Computed values

We ran r2SCAN meta-GGA on Ba3Zn3Ga2 (Cmcm) and found that its unit-cell volume (32 atoms) is 930.2 Å³ and its volume per atom is 29.07 Å³.
When LaScAl2O6 (P-3m1, no. 164) is calculated with MACE-MPA-0+D3(BJ) (machine-learned potential), the unit-cell volume (10 atoms) is 117.5 Å³.
When SiGe2 (Imm2, no. 44) is calculated with GFN1-xTB (tight binding), the unit-cell volume is 282.3 Å³ and the number of formula units Z is 4.
When TiCo2Ni (P4/mmm, no. 123) is calculated with r2SCAN meta-GGA, the unit-cell volume is 46.24 Å³ and the number of atoms in the cell is 4.
When SrBi3 (Pm-3m, no. 221) is calculated with DFT-LDA, the unit-cell volume is 120.3 Å³ and the number of formula units Z is 1.
We ran DFT (PBE) on AuZn2Ga2 (Ccc2, no. 37) and found that its unit-cell volume (Z = 4) is 364.7 Å³.
When Ti4SnBiN2 (P-6m2, no. 187) is calculated with r²SCAN+SOC, the unit-cell volume (Z = 1) is 119.7 Å³.
When Ba2IrPtGa2 (P-6m2, no. 187) is calculated with r²SCAN+rVV10, the unit-cell volume (6 atoms) is 155.3 Å³.
When La3YSc2O6 (C2/m) is calculated with r2SCAN meta-GGA, the unit-cell volume is 479.4 Å³ and the number of atoms in the cell is 24.
We ran r2SCAN meta-GGA on Au4IrO4 (C2/m, no. 12) and found that its unit-cell volume (Z = 2) is 271.4 Å³.
We ran DFT (PBEsol) on CaAl2GaSi (I4mm) and found that its unit-cell volume (Z = 2) is 190.5 Å³.
When BaH2 (Pnma) is calculated with r²SCAN+rVV10, the unit-cell volume (Z = 4) is 217.8 Å³.
When In3TeSeS (P3m1, no. 156) is calculated with rev-vdW-DF2, the unit-cell volume (6 atoms) is 157.8 Å³.
We ran r²SCAN+D4 on C5H10PN (P1, no. 1) and found that its unit-cell volume is 168.3 Å³ and its number of formula units Z is 1.
We ran PBE+D3(BJ) on ZrPtSe4 (P2/m, no. 10) and found that its unit-cell volume is 133.2 Å³ and its number of formula units Z is 1.
When CuCoSnSe4 (Imma, no. 74) is calculated with DFT (PBEsol), the unit-cell volume is 569.3 Å³ and the number of formula units Z is 4.
When KPb2(CO3)2F (P63/mmc, no. 194) is calculated with HSE06+D3, the unit-cell volume is 333.4 Å³ and the number of formula units Z is 2.
When YAl2InO6 (R-3, no. 148) is calculated with DFT (PBEsol), the unit-cell volume (hexagonal axes) is 363.6 Å³, the number of atoms in the cell is 30 and the volume per atom is 12.12 Å³.
When Lu6TeO12 (R-3) is calculated with MS2, the unit-cell volume (hexagonal axes) is 727.1 Å³, the number of formula units Z is 3 and the volume per atom is 12.76 Å³.
We ran rigid-ion Morse (force field) on ZrGeO4 (Cmmm, no. 65) and found that its unit-cell volume (Z = 2) is 132.7 Å³.
We ran r²SCAN+rVV10 on Al4SiC4 (Pnma) and found that its unit-cell volume (Z = 4) is 400.7 Å³.
When WRu3 (P63/mmc, no. 194) is calculated with DFT (PBEsol), the unit-cell volume is 111.1 Å³ and the number of formula units Z is 2.
When TiSiO4 (P63mc, no. 186) is calculated with DFT (PBE), the unit-cell volume is 251.8 Å³ and the number of atoms in the cell is 12.
We ran AM05 on Cd3Zn3S2Se4 (P3m1, no. 156) and found that its unit-cell volume is 292.6 Å³, its number of atoms in the cell is 12 and its volume per atom is 24.38 Å³.
When Ba2AgAu6 (Pm) is calculated with r2SCAN meta-GGA, the unit-cell volume is 679.9 Å³ and the number of formula units Z is 3.
When InAl4BAs6 (P3m1, no. 156) is calculated with PET-MAD-S 1.6 (machine-learned potential), the unit-cell volume is 267.3 Å³ and the number of formula units Z is 1.
We ran r²SCAN+rVV10 on K3TlPr4Te8 (R-3m, no. 166) and found that its unit-cell volume (hexagonal axes) is 1790 Å³ and its number of formula units Z is 3.
When TiZr2Ta5Si4 (Cmm2) is calculated with DFT-LDA, the unit-cell volume is 384.6 Å³ and the number of atoms in the cell is 24.
We ran r2SCAN meta-GGA on AcSnGe (Imma, no. 74) and found that its unit-cell volume (12 atoms) is 355.9 Å³.
We ran r2SCAN meta-GGA on Bi16O25 (P1, no. 1) and found that its unit-cell volume (41 atoms) is 697.4 Å³.
When VFe2Sn3 (Cmmm, no. 65) is calculated with PET-OMat-S (machine-learned potential), the unit-cell volume is 225.2 Å³ and the number of formula units Z is 2.
We ran DFT (PBEsol) on Fe2B (I4/mcm, no. 140) and found that its unit-cell volume (Z = 4) is 103.2 Å³.